Simulation summary

Calculations on FeAu(CO3)2 (P-1, No. 2) with DFT-r2SCAN yield a total spin moment per formula unit of 0.00 μB.

Calculations on Sc6Zn2CN (Fm-3m, No. 225) with DFT-r2SCAN yield a net magnetic moment of 0.99 μB per formula unit.

With DFT-PBEsol, we obtain for CaCdNb2O7 (Ima2) a total spin moment per formula unit of 0.00 μB.

With DFT-HSE06, we obtain for rock-salt CoO (Fm-3m, No. 225) a magnetic moment per formula unit of 0.00 μB.

Calculations on Fe2CoNi (Pmmm, No. 47) with DFT-PBEsol yield a total magnetic moment of 7.10 μB/formula unit.

Calculations on ZrV2S5 (P4/mmm, No. 123) with r²SCAN+rVV10 yield a net moment of 0.00 μB/formula unit.

With DFT-r2SCAN, we obtain for LaAu3Zn5 (P6_3/mmc, No. 194) a net moment per formula unit of 0.00 μB.

Calculations on sursassite Mn2Al3Si3O11(OH)3 with BLYP (remark: in its own antiferromagnetic order) yield a net magnetic moment of 0.00 μB/formula unit.

Calculations on FeIr3 (I4/mmm, No. 139) with DFT (LDA) yield a magnetic moment of 2.25 μB per formula unit.

With DFT-r2SCAN, we obtain for Na2AgPS4 (I-4) a net magnetic moment of 0.00 μB per formula unit.

With DFT-r2SCAN, we obtain for BaFe2Se4 (I4/m, No. 87) a magnetic moment per formula unit of 0.00 μB.

Calculations on YSc5In6 (Immm, No. 71) with DFT-r2SCAN yield a total magnetic moment per formula unit of 0.00 μ_B.

With DFT-r2SCAN, we obtain for CdGeCrO4 (Pnma) a total spin moment of 0.00 μB/formula unit.

With DFT-r2SCAN, we obtain for Li2SiB12C (Ima2) a magnetic moment per formula unit of 0.00 μB.

With r²SCANh, we obtain for Na2SrGe (Fm-3m, No. 225) a total magnetic moment per formula unit of 0.00 μ_B.

With DFT-r2SCAN, we obtain for Mn2InSn (I4mm, No. 107) a total magnetic moment of 0.01 μB/formula unit.